When Sr$_{2}$P$_{2}$Se$_{6}$ (P2$_{1}$/c, no. 14) is calculated with DFT (r2SCAN), the shear modulus G is 15 GPa and the modulus of elasticity is 38 GPa.

When W$_{2}$Mo$_{2}$C$_{3}$ (Pmn2$_{1}$, no. 31) is calculated with DFT (r2SCAN), the shear modulus G is 197 GPa and the modulus of elasticity is 497 GPa.

When BaC$_{8}$ (P6/mmm, no. 191) is calculated with DFT (r2SCAN), the shear modulus G is 87.7 GPa, the modulus of elasticity is 218 GPa, the Poisson coefficient is 0.24, the density is 3.44 g/cm^3, the bulk modulus is 95.6 GPa and the elastic anisotropy index Aᵁ is 24.

When BaCoAgP (P4/nmm) is calculated with DFT (r2SCAN), the shear modulus G is 24.6 GPa, the modulus of elasticity is 64.5 GPa, the Poisson coefficient is 0.31, the density is 6.37 g/cm^3, the bulk modulus is 56.3 GPa and the elastic anisotropy index Aᵁ is 3.0.

We ran DFT (r2SCAN) on Ni$_{6}$AlSn (P4/mmm, no. 123) and found that its shear modulus G is 91.9 GPa, its modulus of elasticity is 238 GPa, its Poisson coefficient is 0.29, its density is 8.78 g/cm^3, its bulk modulus is 192 GPa and its elastic anisotropy index Aᵁ is 0.80.

When gallium phosphate (C222$_{1}$, no. 20) is calculated with DFT (r2SCAN), the shear modulus G is 25 GPa and the modulus of elasticity is 53 GPa.

When Pd$_{3}$AuBi$_{6}$Sb$_{2}$ (R-3, no. 148) is calculated with r2SCAN+rVV10, the shear modulus G is 22.9 GPa, the modulus of elasticity is 63.1 GPa, the Poisson coefficient is 0.38, the density is 11 g/cm^3, the bulk modulus is 84.8 GPa and the elastic anisotropy index Aᵁ is 0.66.

When LiHoSe2 (R-3m) is calculated with DFT (r2SCAN), the shear modulus G is 28.0 GPa, the modulus of elasticity is 69.6 GPa, the Poisson coefficient is 0.24, the density is 5.99 g/cm^3, the bulk modulus is 44.3 GPa and the elastic anisotropy index Aᵁ is 0.62.

We ran DFT (r2SCAN) on Pd$_{6}$Cu$_{7}$ (P6$_{3}$/mmc, no. 194) and found that its shear modulus G is 56 GPa and its modulus of elasticity is 151 GPa.

When Sr2ZnIrO6 (No. 87) is calculated with DFT (r2SCAN), the shear modulus G is 40.8 GPa, the modulus of elasticity is 112 GPa, the Poisson coefficient is 0.38, the density is 7.11 g/cm^3, the bulk modulus is 150 GPa and the elastic anisotropy index Aᵁ is 0.79.

When ScTa$_{2}$N$_{3}$ (R-3m, no. 166) is calculated with DFT (r2SCAN), the shear modulus G is 221 GPa and the modulus of elasticity is 538 GPa.

We ran DFT (r2SCAN) on CaRh$_{4}$In$_{3}$ (P4/mmm, no. 123) and found that its shear modulus G is 68.7 GPa, its modulus of elasticity is 177 GPa, its Poisson coefficient is 0.29, its density is 9.72 g/cm^3, its bulk modulus is 140 GPa and its elastic anisotropy index Aᵁ is 0.05.